Crystal & Symmetry & System & Theory & Result \\
\hline
CuZn4P3 & Cm & - & r²SCAN & volume 16.9 Å³/atom \\
KCo$_2$ScS$_4$ & P$\bar{3}$m1, No. 164 & - & r2SCAN+rVV10 & volume 20.4 Å³/atom \\
NbO$_2$I & P2$_1$/m, No. 11 & - & HSE06+D3 & volume 18.5 Å³/atom \\
TaSnSe4 & P2/m & sheet, 1 layer & PBE+D3(BJ) & cleavage energy 0.44 J m⁻² \\
zinc telluride (ZnTe) & - & (001) plane strained biaxially by +0.8% & PBE+D3(BJ) & energy relative to the unstrained structure 0.700 meV per atom; mean biaxial stress (tension positive) 0.484 GPa \\
yttrium tantalate (YTaO$_4$) & P2$_1$, No. 4 & - & MACE-MPA-0 (machine-learned potential) & lowest q = 0 optical phonon frequency ν$_{opt}$ (minus sign if imaginary) 97.88 cm-1 \\
Ti$_4$V$_2$CN & P$\bar{3}$m1, No. 164 & - & r²SCAN & electronic DOS in a window of about ±0.2 eV centered on the Fermi energy 1.053 states/eV per atom \\
HfTe2 & - & sheet, two layers, parallel, Te over a deeper Te & PBE+D3(BJ) & electronic DOS in a window of about ±0.2 eV centered on the Fermi energy 0.273 states/eV per atom; bilayer binding energy 0.498 J m⁻² \\